Simulation summary

According to DFT (r2SCAN), Bi2CaBa3O9 [P-3m1, No. 164] (remark: has imaginary modes; without LO-TO splitting) has an ω_max(Γ) of 708 cm-1. According to r2SCAN+rVV10, Hg3Bi2S2Cl8 [C2/m, No. 12] (remark: without LO-TO splitting) has an ω_max(Γ) of 348 cm-1. At the hybrid DFT (HSE06) level, MgCaO2 [P-4m2, No. 115] (remark: without LO-TO splitting) shows an ω_max(Γ) of 494 cm-1. According to MACE-MPA-0 (machine-learned potential), Pd5Hf [Cmmm, No. 65] (remark: without LO-TO splitting) has an ω_max(Γ) of 187 cm-1. According to DFT-PBEsol, ZnMnCr2F8 [C2/m, No. 12] (remark: not the ground state; without LO-TO splitting) has an ω_max(Γ) of 507 cm-1. At the hybrid DFT (HSE06) level, LuLi2GaS4 [I-4] (remark: without LO-TO splitting) shows an ω_max(Γ) of 351 cm-1. According to MACE-MPA-0 (machine-learned potential), Mn6Ge2P [P-62m] (remark: without LO-TO splitting) has an ω_max(Γ) of 439 cm-1. At the DFT (r2SCAN) level, Au2ZnSiS4 [Pmn21] (-2.4% biaxial strain in the (001) plane) (remark: without LO-TO splitting) shows an ω_max(Γ) of 521 cm-1.